Simulation summary

* Cd$_{3}$Na$_{3}$O$_{8}$Os in R-3m, no. 166: DFT-r2SCAN E$_{hull}$ 44 meV atom⁻¹, cohesive energy per atom 3.88 eV/atom, electronic density of states at the Fermi level N(E$_{F}$) 0.32 per eV per atom, γ$_{band}$ 11.2 mJ/(mol K²), calculated density 5.88 g/cc, formation energy per atom including spin-orbit coupling -1.393 eV/atom
* AuCa$_{2}$N in Cmcm, no. 63: DFT-r2SCAN E$_{hull}$ 0.0 meV atom⁻¹, cohesive energy per atom 4.01 eV/atom, electronic density of states at the Fermi level N(E$_{F}$) 0.08 per eV per atom, γ$_{band}$ 0.72 mJ/(mol K²), calculated density 6.15 g/cc, formation energy per atom including spin-orbit coupling -0.908 eV/atom
* C$_{2}$Sc$_{3}$Se$_{2}$Ti in P3m1, no. 156: DFT-r2SCAN E$_{hull}$ 98 meV atom⁻¹, cohesive energy per atom 5.94 eV/atom, electronic density of states at the Fermi level N(E$_{F}$) 0.35 per eV per atom, γ$_{band}$ 6.64 mJ/(mol K²), calculated density 4.87 g/cc
* Ba3Zn2Al4 in P-6m2: DFT-r2SCAN E$_{hull}$ 60 meV atom⁻¹, cohesive energy per atom 2.83 eV/atom, electronic density of states at the Fermi level N(E$_{F}$) 0.54 per eV per atom, γ$_{band}$ 11.43 mJ/(mol K²), calculated density 3.92 g/cc